Calculated properties

## tetragonal yttrium iridium silicide (YIrSi) (space group P4/nmm)
DFT (r2SCAN) results
average volume of yttrium atoms by Bader partitioning: 16.9 Å3
average volume of iridium atoms by Bader partitioning: 20.6 Å3
average volume of silicon atoms by Bader partitioning: 19.3 Å3